First-principles data

| formula | functional | remark | result |
|---|---|---|---|
| ilmenite-type CaSnO3(01-12)/orthorhombic KNbO3(100) interface, coincidence cell 2 | r2SCAN+rVV10 | - | work of separation 0.848 J/m²; shortest distance across 2.30 Å; interface dipole 1.04 eV |
| orthorhombic ScAlN2(010) [wurtzite (10-10)]/cubic C(100) interface | r2SCAN+rVV10 | - | work of separation 2.75 J/m²; shortest distance across 1.52 Å; interface dipole -3.43 eV |
| fergusonite PrNbO4(010)/tetragonal Ga2AsP(100) [zincblende (110)] interface | r2SCAN+rVV10 | - | work of separation 0.659 J/m²; shortest distance across 2.00 Å; interface dipole -1.07 eV |
| Na(110) on a Bi2O3(010) (bismite type) substrate | r2SCAN+rVV10 | the interface didn't stay intact; this method failed its lab check | work of separation 1.34 J/m²; work of adhesion (at most twice the metal's surface energy) 0.53 J/m²; contact angle 0 degrees |
| TiSi2(010) [Fddd]/tetragonal Nd2O2Te(103) interface, coincidence cell 2 | r2SCAN+rVV10 | this method failed a lab check: work of separation | work of separation 1.11 J/m² |
| R-3 ScCl3(0001) on R-3m Ca2Pt3O8(0001) | r2SCAN+rVV10 | - | work of separation 0.387 J/m²; shortest distance across 3.08 Å; interface dipole 1.29 eV |
| cubic FeCo(110)/cubic Ca3SnO(110) interface | r2SCAN+rVV10 | this method failed a lab check: work of separation | work of separation 1.51 J/m² |
| hexagonal NdGa2(0001)/monoclinic ScAl3N4(010) [wurtzite (11-20)] interface, coincidence cell 2 | r2SCAN+rVV10 | this method failed a lab check: work of separation | work of separation 1.88 J/m² |
| trigonal B2O3(01-11)/half-Heusler ZrCoBi(110) interface | r2SCAN+rVV10 | - | work of separation 0.47 J/m²; shortest distance across 2.00 Å; interface dipole 0.44 eV |
| Fm-3m Cu(111) on R-3m KYS2(0001), fit 4 | r2SCAN+rVV10 | this method failed a lab check: work of separation | work of separation 0.342 J/m² |
| rhombohedral TlBiTe2(10-14)/orthorhombic Ca2Si(100) interface | r2SCAN+rVV10 | - | work of separation 0.93 J/m²; shortest distance across 2.75 Å; interface dipole 1.65 eV |
| P-3m1 HfTe2(0001) on Pnma Ca3AsN(110) | r2SCAN+rVV10 | this method failed a lab check: work of separation | work of separation 0.65 J/m² |
| P63mc CdSe(11-20) on Pbca ZnAs(100) | r2SCAN+rVV10 | - | work of separation 0.69 J/m²; shortest distance across 2.60 Å; interface dipole -0.27 eV |
| trigonal HfS2(0001)/rhombohedral Ca2AsI(10-14) interface | r2SCAN+rVV10 | - | work of separation 0.39 J/m²; shortest distance across 3.05 Å; interface dipole 1.02 eV |
| Im-3m Na(111) on P-3m1 HfSe2(0001) | r2SCAN+rVV10 | this method failed a lab check: work of separation | work of separation 0.953 J/m² |
| trigonal MgBr2(0001)/cubic SrO(100) interface | r2SCAN+rVV10 | - | work of separation 0.24 J/m²; shortest distance across 3.40 Å; interface dipole -0.18 eV |
| Cu(111) on a TaN-ended TaN(0001) (ε-TaN structure) substrate | r2SCAN+rVV10 | - | work of separation 2.08 J/m²; work of adhesion (at most twice the metal's surface energy) 2.08 J/m²; contact angle 83.1 degrees; spacing 2.02 Å |
| Fm-3m Cu(111) on Pnnm InS(010) | r2SCAN+rVV10 | this method failed a lab check: work of separation | work of separation 1.71 J/m² |
| Fd-3m ZnGa2O4(110) on F-43m BeTe(110) | r2SCAN+rVV10 | - | work of separation 1.48 J/m²; shortest distance across 1.56 Å; interface dipole -0.216 eV |
| monoclinic Co2Al9(001)/WC-type MoP(10-10) interface | r2SCAN+rVV10 | - | work of separation 2.84 J/m²; shortest distance across 2.06 Å; contact potential -0.982 eV |
| monoclinic MoO2(100)/ZrSi2-type HfGe2(001) interface | r2SCAN+rVV10 | - | work of separation 1.59 J/m²; shortest distance across 1.91 Å; contact potential -0.03 eV |
| tetragonal InGaP2(112) [zincblende (110)]/orthorhombic LaGaO3(100) interface | r2SCAN+rVV10 | - | work of separation 1.45 J/m²; shortest distance across 1.96 Å; interface dipole 1.39 eV |
| NaTl-type LiGa(100)/tetragonal Cu2CdSiTe4(001) interface | r2SCAN+rVV10 | this method failed a lab check: work of separation | work of separation 0.943 J/m² |
| cementite-type Cr3C(010)/trigonal Se(10-10) interface | r2SCAN+rVV10 | this method failed a lab check: work of separation | work of separation 4.54 J/m² |
| I41/amd ZrSiO4(100) on F-43m BAs(111)B | r2SCAN+rVV10 | - | work of separation 0.79 J/m²; shortest distance across 1.35 Å; interface dipole -1.23 eV |
| perovskite CaSnO3(010)/double perovskite Ca3WO6(001) interface | r2SCAN+rVV10 | - | work of separation 3.25 J/m²; shortest distance across 1.98 Å; interface dipole 1.38 eV |
| hexagonal InGaO3(10-10)/hexagonal WSe2(0001) interface, coincidence cell 2 | r2SCAN+rVV10 | - | work of separation 0.428 J/m²; shortest distance across 2.89 Å; interface dipole 0.645 eV |
| Im-3m Nb(100) on P-421m BaSe3(001) | r2SCAN+rVV10 | this method failed a lab check: work of separation | work of separation 4.22 J/m² |
| cubic BaSe(100)/hexagonal WSe2(0001) interface | r2SCAN+rVV10 | - | work of separation 0.344 J/m²; shortest distance across 3.50 Å; interface dipole -0.287 eV |
| fcc Ag(111)/cubic CdF2(111) interface | r2SCAN+rVV10 | this method failed a lab check: work of separation | work of separation 0.732 J/m² |
| P-4m2 CdZnTe2(112) [zincblende (110)] on C2/m SrBi2O4(100) | r2SCAN+rVV10 | - | work of separation 0.317 J/m²; shortest distance across 2.32 Å; interface dipole 1.32 eV |
| Hf(0001) on a CaCO3(10−14) (calcite type) substrate | r2SCAN+rVV10 | this method failed its lab check | work of separation 0.91 J/m²; work of adhesion (at most twice the metal's surface energy) 0.91 J/m²; contact angle 125 degrees |